orthorhombic CaSe5Sn4 (#71) was studied in HSE06 + SOC, where its undoped conductivity over relaxation time (a, 300 K) equals 0.010 ×10¹⁸ per Ω m s, its undoped conductivity over relaxation time (a, 600 K) equals 0.32 ×10¹⁸ per Ω m s, its undoped conductivity over relaxation time (a, 900 K) equals 1.4 ×10¹⁸ per Ω m s, its undoped conductivity over relaxation time (b, 300 K) equals 0.027 ×10¹⁸ per Ω m s, its undoped conductivity over relaxation time (b, 600 K) equals 0.73 ×10¹⁸ per Ω m s and its undoped conductivity over relaxation time (b, 900 K) equals 2.9 ×10¹⁸ per Ω m s.
Within DFT-r2SCAN, hexagonal Cu3MgZn3 (#176) is found to have a reflectance (450 nm) of 54 %, a reflectance (550 nm) of 52 %, a reflectance (633 nm) of 81 % and a reflectance (650 nm) of 82 %.
Within HSE06 + SOC, electron carriers in orthorhombic Ca3In2P4 (#58) is found to have a Seebeck coefficient at 600 K (doping 1e+18 per cm³) of -564 μV/K, a Seebeck coefficient at 600 K (doping 1e+19 per cm³) of -368 μV/K, a Seebeck coefficient at 600 K (doping 1e+20 per cm³) of -181 μV/K and a Seebeck coefficient at 600 K (doping 1e+21 per cm³) of -42 μV/K.
Within r2SCAN+rVV10, monoclinic As2SeSn6Te3 (#12) is found to have a reflectance (450 nm) of 71 %, a reflectance (550 nm) of 74 %, a reflectance (633 nm) of 74 % and a reflectance (650 nm) of 74 %.